At the BLYP level, MoO2 (space group C2/m) shows a magnetic moment of 1.98 μB per formula unit.
According to r2SCAN, intermetallic VTaFe4 (space group F-43m) (remark: doubtful: two programs disagree under PBEsol) has a magnetic moment of 9.68 μB per formula unit.
At the rSCAN level, intermetallic CoPd (space group P-6m2) shows a magnetic moment of 2.32 μB per formula unit.
According to PBEsol, the barium chromium sulfide BaCrS3 (space group P63/mmc) (remark: other calculations of this phase find no net moment) has a magnetic moment of 1.79 μB per formula unit.
According to r2SCAN, intermetallic IrCo2 (space group Fd-3m) (remark: another spin order may be lower) has a magnetic moment of 4.80 μB per formula unit.
At the r²SCAN+U level, SrCaCu2O4 (space group I4/mmm) shows a magnetic moment of 0.00 μB per formula unit.
At the r2SCAN level, Ba35GdGe15SiO4 (space group Pm) shows a magnetic moment of 0.00 μB per formula unit.
According to r²SCAN+rVV10, Bi2O3 (space group Iba2) has a magnetic moment of 0.00 μB per formula unit.